formula & space group & case & method & remark & result \\
\hline
tetragonal AlCo$_{2}$Ti$_{3}$ & P4/mmm & - & r²SCAN & - & V$_{zz}$ at the Co nucleus 0.86 ×10²¹ V/m²; quadrupole asymmetry parameter for cobalt 0.00; magnitude of C$_{Q}$(Co) 8.70 MHz; highest Co NQR frequency 1.86 MHz; V$_{zz}$ at the Al nucleus -0.70 ×10²¹ V/m²; quadrupole asymmetry parameter for aluminum 0.00 \\
tetragonal AgCoP & P4/nmm & - & PBEsol+SOC & - & density of states within about 0.2 eV of the Fermi energy 0.781 states/eV per atom; largest single-site spin moment (m$_{max}$) 0.426 μ_B; magnitude of the largest atomic orbital magnetic moment 0.002 μ_B \\
triclinic HfMg$_{2}$O$_{6}$V & P1 & - & r²SCAN+U & - & Hf 5d electron count per atom (filled states) 1.8; VBM-referenced center of mass of the occupied Hf 5d partial DOS -4.59 eV; V 3d electron count per atom (filled states) 2.9; VBM-referenced center of mass of the occupied V 3d partial DOS -3.62 eV; O 2p electron count per atom (filled states) 5.1; VBM-referenced center of mass of the occupied O 2p partial DOS -3.58 eV \\
tetragonal FInO & P4$_{1}$2$_{1}$2 & - & r²SCAN shifted to the HSE06 gap & - & absorption threshold for vertical transitions at α = 1 μm⁻¹ 3.73 eV; calculated excess of the optical onset over the energy gap 0.53 eV; absorption threshold for vertical transitions at α = 10 μm⁻¹ 5.10 eV; α$_{dir}$(589 nm) 0.00 per μm; ideal solar cell efficiency for a 0.5 μm thick absorber with direct absorption only 0.4 % \\
monoclinic BiSb$_{3}$Se$_{6}$ & P2$_{1}$/m & $\mathrm{F_{Se}}$, Wyckoff position 2e (0.76, 0.25, 0.24), at the chemical potential limit most favorable to the defect & r²SCAN+rVV10 with HSE06 band edges & - & formation energy for E$_{F}$ in the middle of the band gap 0.59 eV \\
tetragonal Ga$_{3}$NbV$_{4}$ & P4/mmm & double counting: fixed, bands: r2scan, kelvin: 600 & r²SCAN+DMFT at 600 K with a fixed double counting, paramagnetic & - & calculated paramagnetic-phase band gap from dynamical mean-field theory 0.0 eV; maximum persistent local magnetic moment along one axis in the paramagnetic state (DMFT) 0.55 μ_B; largest unscreened (instantaneous) local moment along one axis within DMFT 1.97 μ_B \\
trigonal CsSc$_{2}$SnTe$_{2}$(01$\bar{1}$2) surface & P$\bar{3}$m1 & - & r²SCAN & - & work function φ 3.60 eV \\
cubic Au$_{3}$Ge$_{5}$P$_{6}$ & I$\bar{4}$3m & - & r²SCAN+rVV10 & - & theoretical density 7.01 g/cm^3; E$_{hull}$ (compound itself excluded from the hull) 58 meV/atom; energy of cohesion 3.84 eV/atom \\
substitutional Al on Ge or Si sites at the Si$_{0.5}$Ge$_{0.5}$/Si(110) interface & - & 0.6×10¹⁴ cm⁻² & r²SCAN & the alloy is an ordered stand-in & dopant segregation energy (interface minus Si bulk) -0.28 eV; segregation energy E$_{seg}$ from the Si$_{0.5}$Ge$_{0.5}$ interior 0.03 eV \\
orthorhombic ordered GeTe$_{0.8}$S$_{0.2}$(010) surface & Imm2 & top layer GeS, then Ge, from the bulk band edges & r²SCAN+rVV10 & - & surface ionization potential 4.27 eV \\
hexagonal MoTe$_{4}$V & P$\bar{6}$m2 & - & r²SCAN + spin-orbit coupling & - & magneto-crystalline anisotropy energy density K$_{MCA}$ -1.47 MJ/m³; magnetocrystalline energy -1.4 meV per magnetic atom; spin magnetisation 0.08 T \\
bridgmanite (MgO$_{3}$Si) & Pnma & $\mathrm{Mg_{Si}}$, in the growth limit that most favours this defect & r²SCAN with HSE06 band edges & further charges may be stable & E$_{form}$ at the VBM (q = -1) 4.48 eV; E$_{form}$ at the VBM (q = -2) 6.48 eV \\
monoclinic ordered Rb$_{1.5}$K$_{0.5}$CuSb & Pm & - & r²SCAN+rVV10 & - & E_above_hull 43 meV/atom; energy of cohesion 2.54 eV/atom; theoretical density 4.03 g/cm^3; formation energy E$_{f}$ calculated with spin–orbit coupling (SOC) -0.376 eV/atom \\
non-crystalline Co$_{76}$Y$_{8}$P$_{16}$ (at.%) & - & - & r²SCAN & a learned potential made the glass & density (d) 7.637 g/cm^3; formation energy per atom (E$_{form}$) -0.180 eV/atom \\
Ag2CdSiO4 & I-4 & electrons & r²SCAN + spin-orbit coupling & The undoped crystal's own electrons and holes change the coefficient by 10 μV/K or more up to 10¹⁹ per cm³ at 600 K and up to 10¹⁹ at 900 K, and the second set's often at heavier doping and lower temperature too. Those values hang on the gap, and on giving electrons and holes the same relaxation time. r2SCAN usually makes a gap too narrow. HSE06 gives these bands a gap of 1.24 eV & (PF/τ)_max (300 K) 2.4 ×10¹⁰ W/(m K² s); (PF/τ)_max (600 K) 6.6 ×10¹⁰ W/(m K² s); (PF/τ)_max (900 K) 12 ×10¹⁰ W/(m K² s) \\
trigonal CeLi$_{2}$P$_{2}$(0001) surface & P$\bar{3}$m1 & top layer Li, then P, from the bulk band edges & HSE & - & surface ionization potential 3.95 eV \\
cubic Cs$_{4}$HfSe$_{4}$ & P$\bar{4}$3n & - & HSE & - & calculated E$_{gap}$ 3.70 eV \\
triclinic Ca$_{3}$Cr$_{3}$N$_{5}$ & P$\bar{1}$ & - & r²SCAN & - & maximum phonon frequency 702 1/cm; phonon band centre 327 1/cm; Θ$_{D}$ from the first moment of the phonon DOS 628 K; max. phononic bandgap width 12 1/cm; ZPVE 60.9 meV/atom; specific isochoric heat capacity c$_{v}$ at T = 298 K 0.631 kJ/(kg K) \\
triclinic N$_{2}$O$_{11}$Zr$_{7}$ & P1 & $\mathrm{Sb_{Zr}}$ & the study of a defect in HSE06 (with r²SCAN's lattice and size correction) & - & E$_{C}$ − E$_{D}$ (HSE06) 1.50 eV; HSE06 defect acceptor level above the VBM 3.08 eV; HSE06 energy separation between the deepest defect level and the nearest band edge 1.50 eV \\
trigonal Cs$_{2}$F$_{6}$Hf & P$\bar{3}$m1 & $\mathrm{Sc_{Hf}}$ & r²SCAN with HSE06 band edges & further charges may be stable & PL band width W(300 K) for electron capture by the 0 state 0.99 eV \\
triclinic Ba$_{2}$F$_{5}$O$_{2}$V & P$\bar{1}$ & holes & HSE06 + spin-orbit coupling & The holes are so heavy that they may hop rather than move in bands, which the calculation assumes & (PF/τ)_max (300 K) 1.9 ×10¹⁰ W/(m K² s); (PF/τ)_max (600 K) 1.5 ×10¹⁰ W/(m K² s); (PF/τ)_max (900 K) 1.4 ×10¹⁰ W/(m K² s) \\
trigonal Mg$_{2}$Na$_{14}$Te$_{9}$ & P$\bar{3}$ & $\mathrm{Te_{i}}$, in the growth limit that most favours this defect & r²SCAN+rVV10 with HSE06 band edges & further charges may be stable & formation energy for E$_{F}$ in the middle of the band gap 0.87 eV \\
cubic AgCuScSn & F$\bar{4}$3m & - & GGA-PBEsol & - & lowest optical phonon frequency at Γ (imaginary shown as negative) 105.7 1/cm \\
monoclinic CrO$_{4}$RbTi & P2$_{1}$/m & - & r²SCAN & - & heat of formation -2.73 eV/atom \\
cubic BaO (100)/hexagonal CuAlO$_{2}$ (10$\bar{1}$0) interface & - & - & r²SCAN+rVV10 & - & work of interfacial separation 0.54 J/m²; shortest interatomic distance across the interface 1.76 Å; interfacial dipole shift -1.20 eV \\
B2Cl3I3 & Pm & - & rVV10 & - & lowest optical phonon frequency at Γ (imaginary shown as negative) 24.17 1/cm \\
triclinic ordered Ge$_{0.5}$Si$_{0.5}$B$_{19}$As$_{19}$ & P1 & - & HSE & - & net spin moment 0.00 μB/atom \\
orthorhombic AlRh$_{2}$Zr$_{2}$ & Immm & - & r²SCAN & - & heat of formation -0.85 eV/atom \\
ZnSi(As$_{1-x}$P$_{x}$)$_{2}$ (x = 0.625) & I$\bar{4}$2d & random alloy & HSE & - & calculated E$_{gap}$ 1.82 eV \\
tetragonal Al$_{7}$Cu$_{9}$Te$_{16}$(100) surface & P$\bar{4}$ & - & RPBE & - & RPBE ΔE$_{ads}$(*H) -0.06 eV; CO adsorption energy (RPBE) -0.49 eV; RPBE adsorption energy difference ΔE_H − ΔE_CO 0.43 eV \\
hexagonal Al$_{9}$Co$_{2}$La & P6/mmm & - & r²SCAN & - & λ$_{dip}$ (reflectance) 460 nm; reflectance at the dip minimum 50 % \\
tetragonal F$_{2}$Fe$_{2}$OSe$_{2}$Sr$_{2}$ & I4/mmm & - & r²SCAN & - & F$_{vib}$(50 K) 34 meV/atom; F$_{vib}$(100 K) 31 meV/atom; F$_{vib}$(200 K) 13 meV/atom; F$_{vib}$(298 K) -15 meV/atom; F$_{vib}$(600 K) -143 meV/atom; F$_{vib}$(1000 K) -372 meV/atom \\